Simulation summary

- γ-PdCl2 (P21/c), electrons: r²SCAN+SOC (remark: The undoped crystal's own electrons and holes change the coefficient by 10 μV/K or more up to 10¹⁹ per cm³ at 900 K, and the second set's often at heavier doping and lower temperature too. Those values hang on the gap, and on giving electrons and holes the same relaxation time. r2SCAN usually makes a gap too narrow. HSE06 gives these bands a gap of 2.08 eV) Seebeck coefficient at 300 K (doping 1e+18 per cm³) -516 μV/K, Seebeck coefficient at 300 K (doping 1e+19 per cm³) -320 μV/K, Seebeck coefficient at 300 K (doping 1e+20 per cm³) -143 μV/K, Seebeck coefficient at 300 K (doping 1e+21 per cm³) -45 μV/K
- In4AsP3 (Amm2, no. 38), p-type carriers: HSE06+SOC Seebeck coefficient at 300 K (doping 1e+18 per cm³) 451 μV/K, Seebeck coefficient at 300 K (doping 1e+19 per cm³) 264 μV/K, Seebeck coefficient at 300 K (doping 1e+20 per cm³) 119 μV/K, Seebeck coefficient at 300 K (doping 1e+21 per cm³) 42 μV/K
- Sr4CaO5 (I4/m, no. 87), free carriers (electrons): r²SCAN+SOC Seebeck coefficient at 300 K (doping 1e+18 per cm³) -521 μV/K, Seebeck coefficient at 300 K (doping 1e+19 per cm³) -325 μV/K, Seebeck coefficient at 300 K (doping 1e+20 per cm³) -144 μV/K, Seebeck coefficient at 300 K (doping 1e+21 per cm³) -36 μV/K
- MgCdSe2 (Cm), holes: HSE06+SOC Seebeck coefficient at 300 K (doping 1e+18 per cm³) 528 μV/K, Seebeck coefficient at 300 K (doping 1e+19 per cm³) 335 μV/K, Seebeck coefficient at 300 K (doping 1e+20 per cm³) 168 μV/K, Seebeck coefficient at 300 K (doping 1e+21 per cm³) 50 μV/K
- Ag2PdO2 (Immm, no. 71), p-type carriers: r²SCAN+SOC (remark: The undoped crystal's own electrons and holes change the coefficient by 10 μV/K or more up to 10¹⁸ per cm³ at 300 K, up to 10²⁰ at 600 K and up to 10²⁰ at 900 K, and the second set's often at heavier doping and lower temperature too. Those values, of which some even have their sign reversed, hang on the gap, and on giving electrons and holes the same relaxation time. r2SCAN usually makes a gap too narrow. HSE06 gives these bands a gap of 1.10 eV) Seebeck coefficient at 300 K (doping 1e+18 per cm³) 476 μV/K, Seebeck coefficient at 300 K (doping 1e+19 per cm³) 391 μV/K, Seebeck coefficient at 300 K (doping 1e+20 per cm³) 200 μV/K, Seebeck coefficient at 300 K (doping 1e+21 per cm³) 67 μV/K
- Au3ScO6 (P-1, no. 2), free carriers (electrons): r²SCAN+SOC (remark: The undoped crystal's own electrons and holes change the coefficient by 10 μV/K or more up to 10¹⁸ per cm³ at 900 K, and the second set's often at heavier doping and lower temperature too. Those values hang on the gap, and on giving electrons and holes the same relaxation time. r2SCAN usually makes a gap too narrow. HSE06 gives these bands a gap of 2.52 eV) Seebeck coefficient at 300 K (doping 1e+18 per cm³) -718 μV/K, Seebeck coefficient at 300 K (doping 1e+19 per cm³) -520 μV/K, Seebeck coefficient at 300 K (doping 1e+20 per cm³) -322 μV/K, Seebeck coefficient at 300 K (doping 1e+21 per cm³) -130 μV/K
- monoclinic Ba2MgSi2O7, p-type carriers: HSE06+SOC Seebeck coefficient at 300 K (doping 1e+18 per cm³) 699 μV/K, Seebeck coefficient at 300 K (doping 1e+19 per cm³) 500 μV/K, Seebeck coefficient at 300 K (doping 1e+20 per cm³) 303 μV/K, Seebeck coefficient at 300 K (doping 1e+21 per cm³) 121 μV/K
- HgCd2Te2Se (Cmc2_1, no. 36), free carriers (electrons): HSE06+SOC Seebeck coefficient at 300 K (doping 1e+18 per cm³) -169 μV/K, Seebeck coefficient at 300 K (doping 1e+19 per cm³) -54 μV/K